Simulation summary

lead hafnium sulfide PbHfS$_{3}$ (Pnma) by r²SCAN+rVV10 => rms displacement along one axis at 298 K (Pb) 0.137 Å, rms displacement along one axis at 298 K (Hf) 0.096 Å, rms displacement along one axis at 298 K (S) 0.099 Å
titanium niobium nitride Ti$_{7}$NbN$_{8}$ (Fm$\bar{3}$m) by r2SCAN => rms displacement along one axis at 298 K (Ti) 0.060 Å, rms displacement along one axis at 298 K (Nb) 0.055 Å, rms displacement along one axis at 298 K (N) 0.058 Å
CuScOTe (P4/nmm) by r2SCAN => rms displacement along one axis at 298 K (Cu) 0.129 Å, rms displacement along one axis at 298 K (Sc) 0.086 Å, rms displacement along one axis at 298 K (O) 0.084 Å, rms displacement along one axis at 298 K (Te) 0.106 Å
stillwellite (CeSiBO$_{5}$) (P3$_{1}$) by r²SCAN+U => rms displacement along one axis at 298 K (Ce) 0.068 Å, rms displacement along one axis at 298 K (Si) 0.061 Å, rms displacement along one axis at 298 K (B) 0.067 Å, rms displacement along one axis at 298 K (O) 0.083 Å
EuCuAs (P63/mmc) by r2SCAN => rms displacement along one axis at 298 K (Eu) 0.089 Å, rms displacement along one axis at 298 K (Cu) 0.096 Å, rms displacement along one axis at 298 K (As) 0.086 Å
alpha-IrSn$_{4}$ by r2SCAN => rms displacement along one axis at 298 K (Ir) 0.069 Å, rms displacement along one axis at 298 K (Sn) 0.087 Å
scandium aluminum iridium oxide ScAlIrO$_{6}$ (P$\bar{3}$1c) by r2SCAN => rms displacement along one axis at 298 K (Sc) 0.068 Å, rms displacement along one axis at 298 K (Al) 0.063 Å, rms displacement along one axis at 298 K (Ir) 0.051 Å, rms displacement along one axis at 298 K (O) 0.070 Å
sodium manganese titanium sulfide Na$_{2}$MnTiS$_{4}$ (P2/m) by r2SCAN => rms displacement along one axis at 298 K (Na) 0.124 Å, rms displacement along one axis at 298 K (Mn) 0.104 Å, rms displacement along one axis at 298 K (Ti) 0.104 Å, rms displacement along one axis at 298 K (S) 0.091 Å
rhodium uranium oxide Rh$_{2}$UO$_{6}$ (P4$_{2}$/mnm) by r2SCAN => rms displacement along one axis at 298 K (Rh) 0.054 Å, rms displacement along one axis at 298 K (U) 0.055 Å, rms displacement along one axis at 298 K (O) 0.080 Å
copper magnesium scandium selenide CuMgScSe$_{3}$ (Cmcm) by r2SCAN => rms displacement along one axis at 298 K (Cu) 0.125 Å, rms displacement along one axis at 298 K (Mg) 0.154 Å, rms displacement along one axis at 298 K (Sc) 0.106 Å, rms displacement along one axis at 298 K (Se) 0.102 Å
Ca$_{3}$Si$_{2}$P$_{4}$ (P2$_{1}$/c) by r2SCAN => rms displacement along one axis at 298 K (Ca) 0.095 Å, rms displacement along one axis at 298 K (Si) 0.079 Å, rms displacement along one axis at 298 K (P) 0.084 Å
Dy-211 (BaDy$_{2}$CuO$_{5}$) by r2SCAN => rms displacement along one axis at 298 K (Ba) 0.084 Å, rms displacement along one axis at 298 K (Dy) 0.061 Å, rms displacement along one axis at 298 K (Cu) 0.067 Å, rms displacement along one axis at 298 K (O) 0.081 Å